Computed values

[r2SCAN + spin-orbit coupling] TiFe2Pd9 (P4/mmm): spin-only magnetisation = 0.61 T